DFT results

[r²SCAN+rVV10] Ni5PdSe12 (space group C2/m): unit cell volume = 684.7 Å³, number of atoms in the cell = 36
[r²SCAN+U] Na5Mn3O8 (space group P1): unit cell volume (16 atoms) = 165.8 Å³